Simulation summary

| compound | symmetry | case | experiment | functional | remark | result |
|---|---|---|---|---|---|---|
| CsNaCd2Sb2 | P-3m1 | (11-20) surface, 4.8 Å film | - | HSE06 | - | computed Eg 1.33 eV |
| orthorhombic VFeCoAg intermetallic | #47 | - | - | LDA | doubtful | ΔHf 0.19 eV atom⁻¹ |
| triclinic C5H5CoN5O3 | #2 | - | - | HSE06 | - | computed Eg 2.69 eV |
| monoclinic calcium titanium oxide (Ca2Ti3O8) | #12 | Ca self-interstitial | - | r2SCAN with HSE06 band edges | further charges may be stable | unpaired-electron count n_unp at a net charge of +2 0.00; unpaired-electron count n_unp at a net charge of +1 1 |
| Sc2AsSe | Pmmn | - | - | r2SCAN | - | elastic constant C44 45.9 GPa; elastic constant C55 82.2 GPa; elastic constant C66 45.9 GPa |
| monoclinic Ce2 O9 Si1 Ti2 | #12 | - | - | HSE06 | - | maximum absolute site-projected moment within Ce spheres 0.94 μ_B |
| tetragonal HfIrAgSn intermetallic | #119 | - | - | PET-OMAD-S (machine-learned potential) | doubtful: it relaxed to a cell whose proportions differ from the given one's by over 8% | softest optical mode frequency at q = 0 (negative if unstable) 80.61 cm^-1 |
| orthorhombic Ti3NbCo4Cu2 intermetallic | #38 | - | - | vdW-DF2 | - | density of electronic states g(E) within roughly 0.4 eV on either side of the Fermi level 0.839 states/eV per atom |
| monoclinic actinium chromium ruthenium oxide (AcCrRuO6) | #5 | - | - | HSE06 | - | maximum absolute site-projected moment within Cr spheres 1.70 μ_B; maximum absolute site-projected moment within Ru spheres 1.62 μ_B; maximum absolute site-projected moment within O spheres 0.14 μ_B |
| hexagonal cerium cobalt boride (CeCo4B) | #191 | - | saturation moment per atom = 0.298 μB (CeCo4B type) | r2SCAN | - | volume magnetization μ0M 0.51 T; electron spin polarisation at εF -58 % |
| K on AlSb(001) | - | - | - | r2SCAN | - | specific interfacial energy -0.67 J/m² |
| tetragonal Ag1 F9 Xe1 | #87 | - | - | r2SCAN+rVV10 | - | volume 13.8 Å3/atom |